DFT results

Y4FeSn (space group P-1) was studied in r²SCAN, where its electronic density of states at the Fermi level N(EF) equals 0.48 per eV per atom. Mg6IrPt5 (space group Cmmm) was studied in r²SCAN, where its electronic density of states at the Fermi level N(EF) equals 0.25 per eV per atom. Ba3Pt2ScO9 (space group P-3m1) was studied in r²SCAN, where its electronic density of states at the Fermi level N(EF) equals 0.56 per eV per atom. La2AgN (space group Cmcm) was studied in r²SCAN, where its electronic density of states at the Fermi level N(EF) equals 0.68 per eV per atom. Within r²SCAN, In2Ni2Y (space group P4/nmm) is found to have an electronic density of states at the Fermi level N(EF) of 0.69 per eV per atom. Within r²SCAN, Pd2Ti2Hf (space group I4/mmm) is found to have an electronic density of states at the Fermi level N(EF) of 0.63 per eV per atom. CsPtNpO6 (space group Imma) was studied in r²SCAN, where its electronic density of states at the Fermi level N(EF) equals 0.63 per eV per atom. ZnNi6MgN2 (space group Fm-3m) was studied in r²SCAN, where its electronic density of states at the Fermi level N(EF) equals 0.52 per eV per atom. Within r²SCAN, Y6CaS8 (space group Fm-3m) is found to have an electronic density of states at the Fermi level N(EF) of 0.27 per eV per atom. Mg2Cu2Si (space group C2/c) was studied in r²SCAN, where its electronic density of states at the Fermi level N(EF) equals 0.26 per eV per atom. Y6LaSe8 (space group Fm-3m) was studied in r2SCAN+rVV10, where its electronic density of states at the Fermi level N(EF) equals 0.34 per eV per atom. ZnNi5Fe6 (space group Cmmm) was studied in r²SCAN, where its electronic density of states at the Fermi level N(EF) equals 0.60 per eV per atom. PaY3Na4Se8 (space group R-3m) was studied in r2SCAN+rVV10, where its electronic density of states at the Fermi level N(EF) equals 0.33 per eV per atom. Ta3B2S (space group P63/mmc) was studied in r²SCAN, where its electronic density of states at the Fermi level N(EF) equals 0.25 per eV per atom. CoFeB2 (space group Pmc21) was studied in r²SCAN, where its electronic density of states at the Fermi level N(EF) equals 0.32 per eV per atom. PtCoSc2 (space group P4/mmm) was studied in r²SCAN, where its electronic density of states at the Fermi level N(EF) equals 0.35 per eV per atom. Cu2PtPd (space group R3m) was studied in r²SCAN, where its electronic density of states at the Fermi level N(EF) equals 0.41 per eV per atom. Within r²SCAN, Ir2Ga9 (space group P21/c) is found to have an electronic density of states at the Fermi level N(EF) of 0.20 per eV per atom. YLa2As3 (space group I4/mmm) was studied in r2SCAN+rVV10, where its electronic density of states at the Fermi level N(EF) equals 0.044 per eV per atom. Ag3MgSr2 (space group Cm) was studied in r²SCAN, where its electronic density of states at the Fermi level N(EF) equals 0.49 per eV per atom. PdMg2Si2 (space group P4/mbm) was studied in r²SCAN, where its electronic density of states at the Fermi level N(EF) equals 0.30 per eV per atom. Within r²SCAN, PdMg5 (space group P4/mmm) is found to have an electronic density of states at the Fermi level N(EF) of 0.29 per eV per atom. Within r²SCAN, IrRh2Sc4 (space group R-3m) is found to have an electronic density of states at the Fermi level N(EF) of 0.64 per eV per atom. Co7Fe2Y3 (space group R-3m) was studied in r²SCAN, where its electronic density of states at the Fermi level N(EF) equals 0.63 per eV per atom. Within r²SCAN, Pd9Ta2Zr (space group I4/mmm) is found to have an electronic density of states at the Fermi level N(EF) of 0.31 per eV per atom. Within r²SCAN, In4Rh2Zr5 (space group Pbam) is found to have an electronic density of states at the Fermi level N(EF) of 0.27 per eV per atom. CaY2Ag3 (space group P-3m1) was studied in r²SCAN, where its electronic density of states at the Fermi level N(EF) equals 0.60 per eV per atom. GaIn2Ir2 (space group Immm) was studied in r²SCAN, where its electronic density of states at the Fermi level N(EF) equals 0.35 per eV per atom. Sr3Sn2Bi4 (space group C2/c) was studied in r2SCAN+rVV10, where its electronic density of states at the Fermi level N(EF) equals 0.11 per eV per atom. ReY2Ba3O9 (space group P-3m1) was studied in r²SCAN, where its electronic density of states at the Fermi level N(EF) equals 0.14 per eV per atom. Cs2Ce3S6 (space group C2/m) was studied in r2SCAN+rVV10, where its electronic density of states at the Fermi level N(EF) equals 1.26 per eV per atom. Within r²SCAN, RuMoHf2 (space group P4/mmm) is found to have an electronic density of states at the Fermi level N(EF) of 0.73 per eV per atom.